Lu2TaN3O (No. 71); HISS; volume of the conventional unit cell (Z = 2) 182.6 Å³
ZrAuCd2 (P4/mmm); SCAN; volume of the conventional unit cell (4 atoms) 79.19 Å³
La2FeVO6 (No. 14); r2SCAN+U; volume of the conventional unit cell 244.0 Å³; number of atoms in the cell 20; volume per atom 12.20 Å³
Cd2HgS2Se (No. 36); DFT (r2SCAN); volume of the conventional unit cell 641.7 Å³; number of formula units Z 4; volume per atom 26.74 Å³
CuSiO3 (Pnma); r2SCAN+U; volume of the conventional unit cell (40 atoms) 467.6 Å³
Cu2VO3 (No. 38); r2SCAN+U; volume of the conventional unit cell (12 atoms) 129.7 Å³
Ca4Au2Ge (No. 166); MACE-MPA-0 (machine-learned potential); volume of the conventional unit cell (hexagonal axes, 21 atoms) 572.9 Å³; volume per atom 27.28 Å³
InAlS3 (R3c); PET-OMAD-S (machine-learned potential); volume of the conventional unit cell (hexagonal axes, Z = 6) 578.1 Å³
BaZrO3 (No. 74); MACE-MPA-0 (machine-learned potential); volume of the conventional unit cell (20 atoms) 308.2 Å³
RhNiCuIn (No. 216); DFT (r2SCAN); volume of the conventional unit cell (16 atoms) 221.7 Å³
Sn3Se4 (R-3m); r2SCAN+rVV10; volume of the conventional unit cell (hexagonal axes, Z = 3) 555.4 Å³; volume per atom 26.45 Å³
SrIrCuZn (No. 160); DFT-PBEsol; volume of the conventional unit cell (hexagonal axes, Z = 3) 248.9 Å³
D022 NbAl3 (I4/mmm); r2SCAN+rVV10; volume of the conventional unit cell (Z = 2) 125.5 Å³
rock-salt CsCl (Fm-3m); r2SCAN+rVV10; volume of the conventional unit cell 331.9 Å³; number of atoms in the cell 8
Mn2O(SO4) (No. 141); r2SCAN+U; volume of the conventional unit cell (32 atoms) 394.9 Å³
Zr5Cd2C3 (No. 166); PET-MAD-S 1.6 (machine-learned potential); volume of the conventional unit cell (hexagonal axes, Z = 3) 519.3 Å³
Li2SrPbBr6 (No. 146); r2SCAN+rVV10; volume of the conventional unit cell (hexagonal axes, Z = 3) 865.2 Å³; volume per atom 28.84 Å³
Na2CuNiO4 (No. 2); r2SCAN+U; volume of the conventional unit cell 158.6 Å³; number of atoms in the cell 16
In4AlAs3Sb2 (No. 8); DFT-PBEsol; volume of the conventional unit cell 587.1 Å³; number of atoms in the cell 20; volume per atom 29.36 Å³
monoclinic BaBiO3 (No. 12); DFT-PBEsol; volume of the conventional unit cell (Z = 4) 327.7 Å³
Au4Sn2BiSb (No. 22); DFT-PBEsol; volume of the conventional unit cell 741.2 Å³; number of formula units Z 4
AgInSb (No. 107); DFT-PBEsol; volume of the conventional unit cell 136.3 Å³; number of formula units Z 2
layered LiCoO2; DFT-PBE; volume of the conventional unit cell (hexagonal axes, Z = 3) 98.38 Å³
Cd3AsAt3 (No. 38); r2SCAN+rVV10; volume of the conventional unit cell 556.9 Å³; number of atoms in the cell 14